First-principles data

Hg2ZnTe3 [Cc] by r2SCAN+rVV10 => B_0 46 GPa
Cs3NaPu2Br9 [P-3m1, #164] by HSE06 => calculated bandgap 0.00 eV
MgScRhO4 [Imma, #74], (101) face, terminated by a half layer of Sc over Mg by r2SCAN => surface energy 1.89 J m⁻²
Li2CaGeO4 [I-42m], N on O's site by r2SCAN with HSE06 band edges => number of unpaired electrons (q = +1) 2, number of unpaired electrons (q = 0) 1, number of unpaired electrons (q = -1) 0.00
Cs2V5O13 [I4mm, #107] by r2SCAN+U with the gap of HSE06, with independent particles => imaginary part of the film's refractive index at 248 nm 0.50, real part of the film's complex refractive index at 248 nm 2.49
V4B2SnGe [P-6m2, #187] by PET-MAD-S 1.6 (machine-learned potential) => ΔE_f -0.33 eV per atom
Ca3ZnO [Pm-3m, #221] by r2SCAN+rVV10 => ΔE_f -1.35 eV per atom
AgZn2AlTe4 [I-42m, #121], substitutional In on the Zn site (In_Zn), at the chemical potential limit most favorable to the defect by r2SCAN+rVV10 with HSE06 band edges => defect formation energy of the +1 charge state for E_F at the valence band edge -0.55 eV, defect formation energy of the -1 charge state for E_F at the valence band edge 2.74 eV
CsDyS2 [P6_3/mmc, #194], absolute temperature 300 K by r2SCAN+rVV10 => lattice thermal conductivity along the a axis within a single 100 nm grain 3.4 W m-1 K-1, κ_L along b in a single 100 nm grain 3.4 W m-1 K-1, lattice thermal conductivity along the c axis within a single 100 nm grain 1.6 W m-1 K-1
hexagonal Na3Bi [P6_3/mmc, #194] by HSE06 with spin–orbit coupling => intrinsic thermopower at 600 K with a scattering rate proportional to the density of states -90 μV K⁻¹, intrinsic thermopower at 900 K with a scattering rate proportional to the density of states -74 μV K⁻¹
C10H8CuN2O6V2 [P-1, #2] by r2SCAN+rVV10 => N_V (300 K) 1.2e+21 per cm³, E(VB) − E(VB−1) in the spin channel of the valence-band maximum 0.44 eV, E_VBM − E_VBM(opposite spin) 0.16 eV
HfTa7SbTeO25 [Amm2] by r2SCAN, without spin-orbit coupling, over all directions => effective mass of electrons 0.56 m_e
NaFe(SO4)F·2H2O [P2_1/m, #11] by r2SCAN+U and HSE06 => highest polar longitudinal optical phonon frequency 3636 1/cm
MgBe13 [Fm-3c, #226] by r2SCAN => density of states at the Fermi energy 0.10 per eV per atom
amorphous Ge29In14Se40Te17 by r2SCAN+rVV10 (remark: a learned potential made the glass) => optical dielectric constant 10.9, total static dielectric constant 21.7
C12H11CuIN3S2 [P-1, #2] by r2SCAN+rVV10 => elastic stiffness C44 7.0 GPa, elastic stiffness C55 7.5 GPa, elastic stiffness C66 5.1 GPa, elastic stiffness C14 0.0 GPa, elastic stiffness C15 4.8 GPa, elastic stiffness C16 2.5 GPa